| Compound | Symmetry | System | Method | Result |
|---|---|---|---|---|
| cubic europous fluoride | - | Eu-151 Mossbauer data | r2SCAN | δ_IS (Eu, rel. to EuF3) -15.1 mm/s; signed quadrupole coupling constant (QCC) of Eu 0.00 mm/s |
| EuOs2P2 | I4/mmm, #139 | Eu-151 Mossbauer data | r2SCAN | δ_IS (Eu, rel. to EuF3) -10.0 mm/s; signed quadrupole coupling constant (QCC) of Eu -11.59 mm/s; principal EFG component V_zz at the Eu site -9.22 ×10²¹ V/m²; asymmetry parameter of the electric field gradient at Eu 0.00 |
| EuIrGe2 | Cmcm, #63 | Eu-151 Mossbauer data | r2SCAN | δ_IS (Eu, rel. to EuF3) -9.1 mm/s; signed quadrupole coupling constant (QCC) of Eu 6.35 mm/s; principal EFG component V_zz at the Eu site 5.05 ×10²¹ V/m²; asymmetry parameter of the electric field gradient at Eu 0.17 |
| Sr2Eu2SnF10 | I4/mmm, #139 | Eu-151 Mossbauer data | r2SCAN | δ_IS (Eu, rel. to EuF3) -14.1 mm/s; signed quadrupole coupling constant (QCC) of Eu 0.12 mm/s; principal EFG component V_zz at the Eu site 0.095 ×10²¹ V/m²; asymmetry parameter of the electric field gradient at Eu 0.00 |